{"formula": "SrCd2Sb2", "sg": "P-3m1", "xc": "PBE+D3", "volume of the conventional unit cell [Å³]": 148.9, "number of formula units Z": 1}
{"formula": "K2NiF4-type Ba2RuO4", "sg": "I4/mmm", "xc": "r2SCAN meta-GGA", "unit-cell volume (14 atoms) [Å³]": 214.5}